Computed values

compound; space group; system; method; remark; result
Ga2Ca6NF; Fm-3m, No. 225; -; r2SCAN; -; magnetic moment per atom 0.1 μB per atom
V2NiO6; C2/c, No. 15; -; HSE06; -; computed energy band gap 3.9 eV
ordered PtS0.6SeTe0.4; P3m1, No. 156; P = 2 GPa; rVV10; -; mean density of states in a window of roughly ±0.4 eV centred on E_F 0.320 states/eV per atom
Sn4Pt3MgBa2; P-4m2, No. 115; -; r2SCAN; -; N(E_F) with SOC 0.45 per eV per atom
L21 GaTiFe2; -; -; r2SCAN; -; "wavelength of the dip in reflectivity 450 nm; reflectivity at the dip 45 %"
CdTm2Ge2; P4/mbm, No. 127; -; r²SCAN + spin-orbit coupling; The undoped crystal's own electrons and holes change the coefficient by 10 μV/K or more up to 10²¹ per cm³ at 300 K, up to 10²¹ at 600 K and up to 10²¹ at 900 K, and the second set's often at heavier doping and lower temperature too. Those values, of which some even have their sign reversed, hang on the overlap, and on giving electrons and holes the same relaxation time. r2SCAN can close a real gap. In the DFT code and without spin-orbit coupling, HSE06 gives these bands no gap; "intrinsic Seebeck coefficient at room temperature 0 uV/K; intrinsic Seebeck coefficient at 600 K 3 uV/K; intrinsic Seebeck coefficient at 900 K 7 uV/K"
Pd5Pt2Cu; Immm; -; r2SCAN; -; bulk modulus B 206 GPa
In4AuLa; Cmcm, No. 63; -; r2SCAN; -; "free-carrier plasma energy without interband screening 4.25 eV; minimum Drude plasma frequency over polarization directions 3.80 eV; lowest plasmon energy ħω_pl 11.24 eV; Q_LSP (−ε′/ε″) at 633 nm 0.35; solar absorptance of an opaque sample 32 %; visible light transmission (VLT) through a 10 nm film 19 %"